First-principles data

r2SCAN meta-GGA predicts that Pa5S6 in C2/m, monoclinic has an energy above hull of 9 meV/atom, a cohesive energy of 6.31 eV/atom, a states at Fermi level of 1.05 per eV per atom, an unenhanced Sommerfeld coefficient of 27.1 mJ/(mol K²), a density of 9.13 g/cm³ and a formation energy with spin-orbit coupling of -1.823 eV/atom.
r2SCAN meta-GGA gives Ti5MoPd4 in P4/mmm an energy above hull of 54 meV/atom, a cohesive energy of 5.00 eV/atom, a states at Fermi level of 0.92 per eV per atom, an unenhanced Sommerfeld coefficient of 21.6 mJ/(mol K²) and a density of 8.06 g/cm³.
r2SCAN meta-GGA predicts that Mg2Pt3In in P-3m1, trigonal has an energy above hull of 42 meV/atom, a cohesive energy of 4.58 eV/atom, a states at Fermi level of 0.37 per eV per atom, an unenhanced Sommerfeld coefficient of 5.16 mJ/(mol K²), a density of 12.72 g/cm³ and a formation energy with spin-orbit coupling of -0.729 eV/atom.
r2SCAN meta-GGA gives La3Al4Si4 in Immm, orthorhombic an energy above hull of 68 meV/atom, a cohesive energy of 4.62 eV/atom, a states at Fermi level of 0.52 per eV per atom, an unenhanced Sommerfeld coefficient of 13.5 mJ/(mol K²) and a density of 4.50 g/cm³.
r2SCAN meta-GGA gives TiCuGeSi in P4/nmm, tetragonal an energy above hull of 54 meV/atom, a cohesive energy of 4.65 eV/atom, a states at Fermi level of 0.51 per eV per atom, an unenhanced Sommerfeld coefficient of 4.80 mJ/(mol K²) and a density of 6.16 g/cm³.
r2SCAN meta-GGA gives Y2TaPt3Si4 in P-4m2, tetragonal an energy above hull of 73 meV/atom, a cohesive energy of 6.21 eV/atom, a states at Fermi level of 0.39 per eV per atom, an unenhanced Sommerfeld coefficient of 9.2 mJ/(mol K²), a density of 9.94 g/cm³ and a formation energy with spin-orbit coupling of -1.017 eV/atom.
r2SCAN meta-GGA gives Sc4GaN3 in P63/mmc, hexagonal an energy above hull of 23 meV/atom, a cohesive energy of 5.95 eV/atom, a states at Fermi level of 0.23 per eV per atom, an unenhanced Sommerfeld coefficient of 4.32 mJ/(mol K²) and a density of 4.47 g/cm³.
r2SCAN meta-GGA gives Sc4Pt2Ag3 in P-3m1 an energy above hull of 74 meV/atom, a cohesive energy of 4.70 eV/atom, a states at Fermi level of 0.63 per eV per atom, an unenhanced Sommerfeld coefficient of 13.32 mJ/(mol K²), a density of 8.74 g/cm³ and a formation energy with spin-orbit coupling of -0.680 eV/atom.
r2SCAN+rVV10 predicts that InSn5Se6 in C2/m, monoclinic has an energy above hull of 63 meV/atom, a cohesive energy of 3.46 eV/atom, a states at Fermi level of 0.27 per eV per atom, an unenhanced Sommerfeld coefficient of 7.6 mJ/(mol K²), a density of 6.17 g/cm³ and a formation energy with spin-orbit coupling of -0.435 eV/atom.
r2SCAN meta-GGA predicts that HfRuPtAl in I-4m2 has an energy above hull of 66 meV/atom, a cohesive energy of 6.45 eV/atom, a states at Fermi level of 0.20 per eV per atom, an unenhanced Sommerfeld coefficient of 1.92 mJ/(mol K²), a density of 13.29 g/cm³ and a formation energy with spin-orbit coupling of -0.969 eV/atom.
r2SCAN meta-GGA predicts that Y3In5 in Cmmm, orthorhombic has an energy above hull of 64 meV/atom, a cohesive energy of 3.60 eV/atom, a states at Fermi level of 0.44 per eV per atom, an unenhanced Sommerfeld coefficient of 8.40 mJ/(mol K²) and a density of 6.81 g/cm³.
r2SCAN meta-GGA gives Hf5In3B in P63/mcm an energy above hull of 0.0 meV/atom, a cohesive energy of 5.42 eV/atom, a states at Fermi level of 0.48 per eV per atom, an unenhanced Sommerfeld coefficient of 10.26 mJ/(mol K²), a density of 11.53 g/cm³ and a formation energy with spin-orbit coupling of -0.400 eV/atom.
r2SCAN meta-GGA predicts that Mg6PdCd2 in P-62m, hexagonal has an energy above hull of 0.0 meV/atom, a cohesive energy of 2.08 eV/atom, a states at Fermi level of 0.34 per eV per atom, an unenhanced Sommerfeld coefficient of 7.11 mJ/(mol K²) and a density of 4.33 g/cm³.
r2SCAN meta-GGA gives V4Mn5Ru in P4/mmm, tetragonal an energy above hull of 38 meV/atom, a cohesive energy of 4.30 eV/atom, a states at Fermi level of 0.65 per eV per atom, an unenhanced Sommerfeld coefficient of 15.4 mJ/(mol K²) and a density of 7.20 g/cm³.
r2SCAN meta-GGA gives Zn3Al5 in P-1 an energy above hull of 91 meV/atom, a cohesive energy of 2.71 eV/atom, a states at Fermi level of 0.33 per eV per atom, an unenhanced Sommerfeld coefficient of 6.16 mJ/(mol K²) and a density of 4.29 g/cm³.
r2SCAN meta-GGA predicts that Zr2CuGe in P21/m, monoclinic has an energy above hull of 60 meV/atom, a cohesive energy of 5.37 eV/atom, a states at Fermi level of 0.75 per eV per atom, an unenhanced Sommerfeld coefficient of 7.04 mJ/(mol K²) and a density of 7.22 g/cm³.
r2SCAN meta-GGA gives Th6BS5 in C2/m an energy above hull of 0.0 meV/atom, a cohesive energy of 6.52 eV/atom, a states at Fermi level of 0.59 per eV per atom, an unenhanced Sommerfeld coefficient of 16.7 mJ/(mol K²), a density of 9.23 g/cm³ and a formation energy with spin-orbit coupling of -1.786 eV/atom.
r2SCAN meta-GGA gives Sr2CaPd7B2 in R-3m, rhombohedral an energy above hull of 20 meV/atom, a cohesive energy of 4.52 eV/atom, a states at Fermi level of 0.18 per eV per atom, an unenhanced Sommerfeld coefficient of 5.0 mJ/(mol K²) and a density of 7.87 g/cm³.
r2SCAN meta-GGA predicts that HfRuRhGe in I-4m2, tetragonal has an energy above hull of 91 meV/atom, a cohesive energy of 6.21 eV/atom, a states at Fermi level of 0.25 per eV per atom, an unenhanced Sommerfeld coefficient of 2.36 mJ/(mol K²), a density of 12.41 g/cm³ and a formation energy with spin-orbit coupling of -0.712 eV/atom.
r2SCAN meta-GGA gives Eu3S4 in I-43d, cubic an energy above hull of 0.0 meV/atom, a cohesive energy of 4.81 eV/atom, a states at Fermi level of 1.49 per eV per atom, an unenhanced Sommerfeld coefficient of 24.57 mJ/(mol K²) and a density of 6.15 g/cm³. In experiments on it, the density is 6.27 g/cm³ (x-ray).
r2SCAN meta-GGA predicts that YCuIn3 in I4mm, tetragonal has an energy above hull of 76 meV/atom, a cohesive energy of 3.39 eV/atom, a states at Fermi level of 0.20 per eV per atom, an unenhanced Sommerfeld coefficient of 2.35 mJ/(mol K²) and a density of 7.30 g/cm³.
r2SCAN meta-GGA predicts that Sc9GaAl2 in P4/mmm has an energy above hull of 42 meV/atom, a cohesive energy of 4.15 eV/atom, a states at Fermi level of 0.72 per eV per atom, an unenhanced Sommerfeld coefficient of 20.4 mJ/(mol K²) and a density of 3.38 g/cm³.
r2SCAN meta-GGA gives NaHg6Tl in P4/mmm, tetragonal an energy above hull of 8 meV/atom, a cohesive energy of 0.86 eV/atom, a states at Fermi level of 0.30 per eV per atom, an unenhanced Sommerfeld coefficient of 5.60 mJ/(mol K²), a density of 11.39 g/cm³ and a formation energy with spin-orbit coupling of -0.104 eV/atom.
r2SCAN meta-GGA predicts that HfAg2 in I4/mmm has an energy above hull of 87 meV/atom, a cohesive energy of 4.02 eV/atom, a states at Fermi level of 0.30 per eV per atom, an unenhanced Sommerfeld coefficient of 2.10 mJ/(mol K²), a density of 11.85 g/cm³ and a formation energy with spin-orbit coupling of 0.012 eV/atom.